DFT results

Compound & Space group & Theory & Result \\
\hline
Zr3NiPt2ZnAl2 & Amm2 & r2SCAN & energy above hull 0.0 meV/atom; cohesive energy 5.55 eV/atom; states at Fermi level 0.54 per eV per atom; unenhanced Sommerfeld coefficient 11.43 mJ/(mol K²); density 9.14 g/cm³; formation energy with spin-orbit coupling -0.915 eV/atom \\
La₃Ag₂Si₄ & C2/m, no. 12 & r2SCAN & energy above hull 4 meV/atom; cohesive energy 4.72 eV/atom; states at Fermi level 0.51 per eV per atom; unenhanced Sommerfeld coefficient 10.89 mJ/(mol K²); density 5.97 g/cm³ \\
MgBi3 & Imm2 & r2SCAN+rVV10 & energy above hull 146 meV/atom; cohesive energy 2.35 eV/atom; states at Fermi level 0.63 per eV per atom; unenhanced Sommerfeld coefficient 5.96 mJ/(mol K²); density 9.00 g/cm³; formation energy with spin-orbit coupling 0.023 eV/atom \\
Sc₈P₃NSe₃ & R3̄m, no. 166 & r2SCAN & energy above hull 114 meV/atom; cohesive energy 5.32 eV/atom; states at Fermi level 0.53 per eV per atom; unenhanced Sommerfeld coefficient 18.8 mJ/(mol K²); density 3.95 g/cm³ \\
Y₂ZnIn₃ & P6₃/mmc, no. 194 & r2SCAN & energy above hull 50 meV/atom; cohesive energy 3.36 eV/atom; states at Fermi level 0.43 per eV per atom; unenhanced Sommerfeld coefficient 6.06 mJ/(mol K²); density 6.77 g/cm³ \\
Ce2ONTe & I-4m2 & r2SCAN & energy above hull 10 meV/atom; cohesive energy 6.06 eV/atom; states at Fermi level 1.34 per eV per atom; unenhanced Sommerfeld coefficient 15.80 mJ/(mol K²); density 6.97 g/cm³; formation energy with spin-orbit coupling -2.495 eV/atom \\
Ho2PdGe6 & Amm2 & r2SCAN & energy above hull 84 meV/atom; states at Fermi level 0.22 per eV per atom; unenhanced Sommerfeld coefficient 4.77 mJ/(mol K²); density 8.17 g/cm³ \\
Ca₂Cu₂Ga₃ & C2/m, no. 12 & r2SCAN & energy above hull 61 meV/atom; cohesive energy 3.30 eV/atom; states at Fermi level 0.36 per eV per atom; unenhanced Sommerfeld coefficient 5.88 mJ/(mol K²); density 5.19 g/cm³ \\
Th₂OsPt₃Si₄ & P4̄m2, no. 115 & r2SCAN & energy above hull 0.0 meV/atom; cohesive energy 6.69 eV/atom; states at Fermi level 0.30 per eV per atom; unenhanced Sommerfeld coefficient 7.0 mJ/(mol K²); density 12.73 g/cm³; formation energy with spin-orbit coupling -1.112 eV/atom \\
TiFe4Cu & F-43m & r2SCAN & energy above hull 146 meV/atom; cohesive energy 4.50 eV/atom; states at Fermi level 0.84 per eV per atom; unenhanced Sommerfeld coefficient 11.88 mJ/(mol K²); density 7.25 g/cm³ \\
PtAu₅Zn₈ & I4̄, no. 82 & r2SCAN & energy above hull 82 meV/atom; cohesive energy 2.68 eV/atom; states at Fermi level 0.29 per eV per atom; unenhanced Sommerfeld coefficient 9.5 mJ/(mol K²); density 12.44 g/cm³; formation energy with spin-orbit coupling -0.206 eV/atom \\
Mg₂Zn₂In & P4/mbm, no. 127 & r2SCAN & energy above hull 78 meV/atom; cohesive energy 1.83 eV/atom; states at Fermi level 0.32 per eV per atom; unenhanced Sommerfeld coefficient 3.80 mJ/(mol K²); density 5.01 g/cm³ \\